According to r2SCAN meta-GGA, the (110) surface plane of pyrite-type ruthenium(IV) sulfide (terminated by S over Ru₂S₂) has a height of occupied surface states above the valence-band maximum (VBM) of 0.42 eV, an energy separation of unfilled surface states below the conduction-band bottom of 0.28 eV and a directionally averaged tensile surface stress of 0.1 N/m.
According to r2SCAN+rVV10, Rb₂HfBrCl₅ in I4mm has an average self-force constant of Rb of 19 N/m, an average self-force constant of Hf of 250 N/m, an average self-force constant of Br of 73 N/m and an average self-force constant of Cl of 75 N/m.
According to r2SCAN meta-GGA, Y₃PtGa₃Sn₂ in P6̄2m has a reflectance at a wavelength of 450 nm of 52 %, a reflectance at a wavelength of 550 nm of 56 %, a reflectance at a wavelength of 633 nm of 54 % and a reflectance at a wavelength of 650 nm of 54 %.
At the PET-OMat-S (machine-learned potential) level, AgCuHgGeS₄ in I4̄ shows a lowest zone-centre optic mode frequency (negative when imaginary) of 34.78 1/cm, a lattice thermal conductivity at 300 K, averaged over x, y and z of 0.997 W/(m K), a lattice contribution to the thermal conductivity normal to the c axis at 300 K of 1.117 W/(m K), a lattice thermal conductivity in the c direction at 300 K of 0.757 W/(m K) and an isotopically pure lattice thermal conductivity κ_pure at 300 K, averaged over x, y and z of 1.000 W/(m K).
According to HSE06 hybrid DFT, YSiF₇ in P2₁/c has a calculated band gap of 10.2 eV.
At the r2SCAN meta-GGA level, Vac_{P}-mediated S_{P} diffusion in zincblende gallium monophosphide (charge state +2) (remark: The guest and the vacancy have formal charges of one sign, so they may repel, and be kept together only by the definition; this method missed its lab check) shows a ΔEm for three-dimensional migration of 2.59 eV.
At the r2SCAN+U level, Ni(VO)2(PO4)2 in P21/c (at 600 K) shows a lattice thermal conductivity κL in the a direction of 3.9 W/(m K), a κL along b of 3.0 W/(m K) and a lattice thermal conductivity κl in the c direction of 2.5 W/(m K).
At the r2SCAN meta-GGA level, VRuIrPt in Pmmm shows a V 3d PDOS at EF (states/eV/V atom) of 0.50, a Ru 4d PDOS at EF (states/eV/Ru atom) of 0.54, an Ir 5d PDOS at EF (states/eV/Ir atom) of 0.38 and a Pt 5d PDOS at EF (states/eV/Pt atom) of 0.18.
At the r2SCAN meta-GGA level, LiBaAlF₆ in P2₁/c shows a bulk modulus K of 43 GPa.
According to r2SCAN+U, Li₃Co(BO₃)₂ in P1̄ has an average Bader charge of Li of 0.90 e, an average Bader charge of Co of 1.71 e, an average Bader charge of B of 2.41 e and an average Bader charge of O of -1.54 e.
According to GGA-PBEsol, Cd₃Zn₃SeTe₅ in P3m1 (under uniaxial strain of +1% in the [0001] direction) has an average volume per atom of 30 A^3/atom.
At the r2SCAN meta-GGA level, BaCaSn₃ in P4₂/mmc shows a small-sphere absorption in water over the 400–700 nm range of 16 μm²/μm³ and a small-sphere absorption in water over the 700–1350 nm range of 6.5 μm²/μm³.
According to r2SCAN+U, LiMnAlO4 in Imma has a formation energy relative to the convex hull of 0.0 meV atom⁻¹ and a theoretical density of 3.91 g/cm³.
According to vdW-DF2, the (100) surface plane of MnFe₂Pt₈ in C2/m (13.3 Å thick film) has a calculated band gap of 0.0 eV.
According to HSE06 hybrid DFT, the (10-10) surface of Be3ZnCd2Se3Te3 in P31m (6.1 Å film) has a calculated band gap of 2.9 eV.
At the r2SCAN meta-GGA level, Ba₂Pt₆AlGe in C2/m shows a magnitude of e²qQ/h at the Al site of 15.0 MHz, a highest ν_NQR(Al) of 4.47 MHz, a Vzz at the Ge nucleus of -8.90 ×10²¹ V/m², a η of the EFG at Ge of 0.01, a magnitude of e²qQ/h at the Ge site of 42.2 MHz and a highest ν_NQR(Ge) of 7.03 MHz.